Calculated properties

Ca2VO4Cl (space group Pbcm) was studied in DFT (r2SCAN), where its K/G equals 1.75, its longitudinal wave speed cL equals 6.06 km/s, its transverse wave speed cT equals 3.45 km/s, its mean acoustic wave velocity equals 3.84 km/s, its characteristic Debye temperature Θ equals 458 K and its minimum lattice thermal conductivity κ_min equals 1.2 W m-1 K-1.
AgPt3Ba4 (space group Pmm2) was studied in DFT (r2SCAN) (remark: metallic, and in good metals electrons carry most of the heat), where its K/G equals 2.49, its longitudinal wave speed cL equals 2.73 km/s, its transverse wave speed cT equals 1.40 km/s, its mean acoustic wave velocity equals 1.56 km/s, its characteristic Debye temperature Θ equals 148 K and its minimum lattice thermal conductivity κ_min equals 0.31 W m-1 K-1.
Within DFT (r2SCAN), Sn3InMg12 (space group P4/mmm) (remark: metallic, and in good metals electrons carry most of the heat) is found to have a K/G of 1.78, a longitudinal wave speed cL of 4.82 km/s, a transverse wave speed cT of 2.73 km/s, a mean acoustic wave velocity of 3.04 km/s, a characteristic Debye temperature Θ of 322 K and a minimum lattice thermal conductivity κ_min of 0.73 W m-1 K-1.
Within DFT (r2SCAN), GdVO4 (space group I41/a) is found to have a K/G of 2.47, a longitudinal wave speed cL of 6.14 km/s, a transverse wave speed cT of 3.14 km/s, a mean acoustic wave velocity of 3.52 km/s, a characteristic Debye temperature Θ of 456 K and a minimum lattice thermal conductivity κ_min of 1.3 W m-1 K-1.
Fe2ScSi2 (space group Pbcm) was studied in DFT (r2SCAN), where its K/G equals 1.29, its longitudinal wave speed cL equals 7.46 km/s, its transverse wave speed cT equals 4.61 km/s, its mean acoustic wave velocity equals 5.08 km/s, its characteristic Debye temperature Θ equals 641 K and its minimum lattice thermal conductivity κ_min equals 1.7 W m-1 K-1.
Within DFT (r2SCAN), Pd6LaCa (space group P-6m2) (remark: metallic, and in good metals electrons carry most of the heat) is found to have a K/G of 3.30, a longitudinal wave speed cL of 3.99 km/s, a transverse wave speed cT of 1.85 km/s, a mean acoustic wave velocity of 2.09 km/s, a characteristic Debye temperature Θ of 237 K and a minimum lattice thermal conductivity κ_min of 0.62 W m-1 K-1.
ZrLa2CaO6 (space group R-3) was studied in DFT (r2SCAN), where its K/G equals 1.80, its longitudinal wave speed cL equals 5.65 km/s, its transverse wave speed cT equals 3.19 km/s, its mean acoustic wave velocity equals 3.55 km/s, its characteristic Debye temperature Θ equals 429 K and its minimum lattice thermal conductivity κ_min equals 1.1 W m-1 K-1.
Within DFT (r2SCAN), Al4Ag3 (space group C2/m) (remark: metallic, and in good metals electrons carry most of the heat) is found to have a K/G of 2.89, a longitudinal wave speed cL of 4.83 km/s, a transverse wave speed cT of 2.35 km/s, a mean acoustic wave velocity of 2.64 km/s, a characteristic Debye temperature Θ of 310 K and a minimum lattice thermal conductivity κ_min of 0.82 W m-1 K-1.